* ZrTi$_2$Al$_4$ (space group I4/mmm, tetragonal): optB88-vdW calculated band-gap energy 0.00 eV
* YSc$_3$O$_6$ (space group Ia-3, cubic): r2SCAN+rVV10 E$_f$ -3.88 eV/atom
* VRu3Ir3 (space group P63/m), (21-31) surface: r²SCAN γ$_{surf}$ 3.15 J/m²
* Zr2Ti6Si7Ge (space group Cm), neutral Si vacancy (site 4 of 5), 32-atom cell: HSE06 N(E) within ~0.4 eV of E$_F$ 0.380 states/eV per atom
* La2Pt4InAl3 (space group P-4m2): r²SCAN wavelength of the reflectance dip 400 nm, reflectivity at the dip 33 %
* Li$_8$CoO$_6$ (space group P6$_3$cm, hexagonal): r2SCAN+U vibrational free energy at 50 K 77 meV atom⁻¹, vibrational free energy at 100 K 76 meV atom⁻¹, vibrational free energy at 200 K 72 meV atom⁻¹, vibrational free energy at 298 K 60 meV atom⁻¹, vibrational free energy at 600 K -8 meV atom⁻¹, vibrational free energy at 1000 K -154 meV atom⁻¹
* GaAl3N4 (space group Pmn21), Si on Al's site, site 2a at 0 0.83 0.5: DD-RSH-CAM trap level E$_t$ − E$_v$ (+/0) 5.68 eV, trap depth E$_c$ − E$_t$ (+/0) 0.06 eV
* Sr2Pa2O7 (space group P21): HSE06 calculated band-gap energy 4.38 eV